{"compound": "C9H18ClN", "space_group": "P21", "method": "r2SCAN+rVV10", "quadrupole coupling size (Cl) [MHz]": 6.17, "highest NQR line (Cl) [MHz]": 3.11}
{"compound": "NiGeF6", "space_group": "R-3", "method": "r2SCAN+U", "quadrupole coupling size (Ge) [MHz]": 1.99, "highest NQR line (Ge) [MHz]": 0.331, "field gradient Vzz (F) [×10²¹ V/m²]": 16.3, "field gradient's asymmetry (F)": 0.22}